r²SCAN+rVV10 run on AuInNi4 (space group Cmmm) finished: unit-cell volume = 154.7 Å³, number of formula units Z = 2
MACE-MPA-0 (machine-learned potential) run on TaMo5Ir2 (space group P-4m2) finished: unit-cell volume (Z = 1) = 124.8 Å³
HSE06 run on cesium tribromide (space group R-3m) finished: unit-cell volume (hexagonal axes) = 720.0 Å³, number of atoms in the cell = 12, volume per atom = 60.00 Å³
PET-MAD-S 1.6 (machine-learned potential) run on C6PbSi5 (space group P3m1) finished: unit-cell volume = 139.2 Å³, number of formula units Z = 1
PBEsol run on H4Ni4Ta (space group I4/m) finished: unit-cell volume (Z = 2) = 134.6 Å³
r²SCAN run on YBiTe3 (space group R3m) finished: unit-cell volume (hexagonal axes, 15 atoms) = 535.8 Å³
PET-OMat-S (machine-learned potential) run on As2Cd3InP (space group P-6m2) finished: unit-cell volume = 180.8 Å³, number of formula units Z = 1, volume per atom = 25.83 Å³
rVV10 run on NbSe8Ta3 (space group R3m) finished: unit-cell volume (hexagonal axes) = 824.1 Å³, number of formula units Z = 3, volume per atom = 22.89 Å³
SevenNet-0 (machine-learned potential) run on TiSn2O6 (space group P-31m) finished: unit-cell volume (9 atoms) = 105.1 Å³
MACE-MPA-0 (machine-learned potential) run on LiAgIn2Se4 (space group I-4) finished: unit-cell volume = 447.5 Å³, number of formula units Z = 2, volume per atom = 27.97 Å³
HSE06 run on HgNiSi2Y (space group I-4m2) finished: unit-cell volume (10 atoms) = 172.3 Å³, volume per atom = 17.23 Å³
PET-OMAD-S (machine-learned potential) run on TaP (space group I41md) finished: unit-cell volume = 123.6 Å³, number of atoms in the cell = 8
r²SCAN run on Al4Ir4NbPt2Sb2Ta5 (space group C2) finished: unit-cell volume = 676.8 Å³, number of formula units Z = 2
r²SCAN run on AuN4Ti5 (space group R-3m) finished: unit-cell volume (hexagonal axes) = 330.9 Å³, number of atoms in the cell = 30, volume per atom = 11.03 Å³
PBEsol run on body-centered cubic elemental silver finished: unit-cell volume (2 atoms) = 33.51 Å³
LDA run on Al6IrNiRh4 (space group I4/mmm) finished: unit-cell volume = 306.3 Å³, number of atoms in the cell = 24, volume per atom = 12.76 Å³
r²SCAN+D3(BJ) run on C18H10Cl2O2Se2 (space group P-1) finished: unit-cell volume (Z = 1) = 384.2 Å³
SevenNet-l3i5 (machine-learned potential) run on CrSe4Ta (space group Cmmm) finished: unit-cell volume (Z = 2) = 276.6 Å³, volume per atom = 23.05 Å³
GFN1-xTB (tight binding) run on GeSi (space group Cm) finished: unit-cell volume = 369.9 Å³, number of atoms in the cell = 16
r²SCAN run on Al4Co2IrNi (space group R-3m) finished: unit-cell volume (hexagonal axes) = 293.8 Å³, number of atoms in the cell = 24
r²SCAN run on Cu3Hg2Pd2 (space group Cmcm) finished: unit-cell volume = 427.0 Å³, number of atoms in the cell = 28
r²SCAN+rVV10 run on Ca2Te4Th (space group C2/m) finished: unit-cell volume (14 atoms) = 507.2 Å³
r²SCAN+rVV10 run on In2S3Si (space group P-1) finished: unit-cell volume = 301.0 Å³, number of atoms in the cell = 12, volume per atom = 25.08 Å³
r²SCAN+rVV10 run on AsGe2Se3Y6 (space group C2/m) finished: unit-cell volume (24 atoms) = 589.7 Å³